First-principles data

NaMgBiI<sub>6</sub> (P312, no. 149) by DFT-r2SCAN -> formation energy -1.1 eV/atom
Al<sub>3</sub>In<sub>3</sub>P<sub>2</sub>N<sub>3</sub>Sb (Pmm2, no. 25) by DFT-PBEsol -> density of states within about 0.4 eV of the Fermi level 0.257 states/eV per atom
Zr<sub>2</sub>CoPtCu<sub>2</sub>In<sub>2</sub> (P-4m2, no. 115), on the lattice of Zr2CoPtCu2Al2 by DFT (LDA) -> density of states within about 0.2 eV of the Fermi level 0.651 states/eV per atom
SrAg2CoF8 (P1) by r2SCAN+U -> shear modulus 18.5 GPa, Young's modulus 50.4 GPa, Poisson ratio 0.36, density 5.18 g/cm³, hydrostatic bulk modulus 59.9 GPa, universal anisotropy index 4.6
Sr<sub>2</sub>Ca<sub>3</sub>O<sub>5</sub> (C2/m, no. 12) by DFT-r2SCAN -> formation energy -3.1 eV/atom
PdCuAg (Cmcm, no. 63) by DFT-r2SCAN -> permittivity at 633 nm (ε1) -6.9, permittivity at 633 nm (ε2) 15
La2RhAuCd4 (Amm2) by DFT-r2SCAN -> states at the Fermi level per eV per atom of its element (La 5d) 0.75, states at the Fermi level per eV per atom of its element (La 4f) 0.088, states at the Fermi level per eV per atom of its element (Rh 4d) 0.33, states at the Fermi level per eV per atom of its element (Au 5d) 0.041, states at the Fermi level per eV per atom of its element (Cd 4d) 0.007
Ca<sub>2</sub>Au<sub>3</sub>Sn (Pmm2, no. 25) by DFT-r2SCAN (remark: metallic, and in good metals electrons carry most of the heat) -> bulk over shear modulus 2.78, longitudinal sound speed 3.15 km/s, transverse sound speed 1.56 km/s, mean sound speed 1.75 km/s, Debye temperature 182 K, minimum lattice thermal conductivity 0.43 W/(m K)
Ag<sub>2</sub>Mg<sub>3</sub>Cl<sub>8</sub> (C2/m, no. 12) by DFT-r2SCAN -> energy above hull 15 meV/atom, cohesive energy 3.32 eV/atom, density 3.16 g/cm³
BaSrZnS<sub>3</sub> (Pnma, no. 62) by r2SCAN+rVV10 -> shear modulus 30.6 GPa, Young's modulus 77.1 GPa, Poisson ratio 0.26, density 4.31 g/cm³, hydrostatic bulk modulus 53.0 GPa, universal anisotropy index 0.08
Hf<sub>2</sub>Pd<sub>2</sub>AlSb (I-42d, no. 122), Pd monovacancy (V<sub>Pd</sub>), in the growth that favours it most by r2SCAN with HSE06 band edges -> formation energy with Fermi level at valence band top (charge 0) 1.96 eV
orthorhombic BaTiO<sub>3</sub> (100) on top of cubic AlAs (100), lattice match 2 by r2SCAN+rVV10 -> work of separation 1.77 J/m², shortest distance across 1.75 Å, interface dipole -0.655 eV
TmRuZn (Pnma) by linear response in r2SCAN -> electron-phonon coupling λ 0.30
β-InSe by DFT (LDA) -> hole mass (harmonic mean over directions) 0.092 m_e; vs observed: InSe (γ, R3m): hole mass 0.73 m_e (in the basal plane, photoluminescence)
HfTa<sub>2</sub>O<sub>7</sub> (Pnna, no. 52) by DFT-r2SCAN -> density 8.87 g/cm³, energy above competing phases 33 meV/atom, cohesive energy 7.49 eV/atom
FeRh<sub>4</sub>Zn<sub>2</sub>Ga (P4/mmm, no. 123) by r2SCAN + SOC -> magnetic anisotropy constant -0.60 MJ/m³, magnetic anisotropy energy -0.40 meV per magnetic atom, spin magnetisation 0.51 T